{"compound": "GaMgGe", "space_group": "#129", "method": "PBE", "volume of the conventional unit cell (6 atoms) [Å³]": 123.1}
{"compound": "cubic tin monotelluride", "method": "LDA", "volume of the conventional unit cell (Z = 4) [Å³]": 246.4}
{"compound": "AuCuZn2Si2", "space_group": "F222", "method": "MACE-MPA-0 (machine-learned potential)", "volume of the conventional unit cell [Å³]": 376.9, "number of formula units Z": 4}
{"compound": "YbAl2O4", "space_group": "P21", "method": "HSE06", "volume of the conventional unit cell [Å³]": 367.6, "number of atoms in the cell": 28}
{"compound": "TiHfSe2Te2", "space_group": "#164", "method": "HSE06+D3(BJ)", "volume of the conventional unit cell [Å³]": 142.4, "number of atoms in the cell": 6}
{"compound": "Al2InP3", "space_group": "#156", "method": "SevenNet-l3i5 (machine-learned potential)", "volume of the conventional unit cell [Å³]": 135.1, "number of formula units Z": 1}
{"compound": "NaAsF6 (sodium hexafluoroarsenate(V))", "space_group": "#225", "method": "PBE", "volume of the conventional unit cell (32 atoms) [Å³]": 550.3}
{"compound": "Mn3Fe3Co2Ni4", "space_group": "Pmm2", "method": "r2SCAN", "volume of the conventional unit cell [Å³]": 143.3, "number of atoms in the cell": 12, "volume per atom [Å³]": 11.94}
{"compound": "RbGeCl3 (rubidium germanium trichloride)", "space_group": "#63", "method": "r2SCAN", "volume of the conventional unit cell (Z = 4) [Å³]": 552.1, "volume per atom [Å³]": 27.61}
{"compound": "MnFePd2", "space_group": "I4/mmm", "method": "SevenNet-l3i5 (machine-learned potential)", "remark": "not the ground state", "volume of the conventional unit cell (8 atoms) [Å³]": 117.1}
{"compound": "Fe", "space_group": "Fm-3m", "method": "PET-OMAD-S (machine-learned potential)", "volume of the conventional unit cell (4 atoms) [Å³]": 39.44}
{"compound": "VGeSi", "space_group": "I4mm", "method": "PET-OMat-S (machine-learned potential)", "volume of the conventional unit cell [Å³]": 83.16, "number of formula units Z": 2, "volume per atom [Å³]": 13.86}